Computed values

V2Ni (Fmmm), -1% biaxial strain in the (010) plane; HSE06 (remark: without LO-TO splitting); highest-frequency Γ mode without LO–TO splitting 323 cm^-1
vanadium nickel silicide (VNiSi) (Pnma, orthorhombic); r2SCAN (remark: without LO-TO splitting); highest-frequency Γ mode without LO–TO splitting 434 cm^-1
HgZnSe2 (P63mc); PET-OMAD-S (machine-learned potential) (remark: without LO-TO splitting); highest-frequency Γ mode without LO–TO splitting 226 cm^-1
Ag2CuIn (Pmmm); HSE06 (remark: without LO-TO splitting); highest-frequency Γ mode without LO–TO splitting 160 cm^-1
ordered LaGa1.5Al0.5N3 (P1, triclinic); r2SCAN (remark: without LO-TO splitting); highest-frequency Γ mode without LO–TO splitting 723 cm^-1
Mn3O5B (Pbam, orthorhombic); r²SCAN+U (remark: without LO-TO splitting); highest-frequency Γ mode without LO–TO splitting 1296 cm^-1
PdRb2AsP (P21/m, monoclinic), -2.4% equibiaxial strain in (001); r2SCAN (remark: without LO-TO splitting); highest-frequency Γ mode without LO–TO splitting 408 cm^-1
barium tantalum manganese oxide (Ba2TaMnO6) (Fm-3m, cubic); PBEsol (remark: not the ground state; without LO-TO splitting); highest-frequency Γ mode without LO–TO splitting 766 cm^-1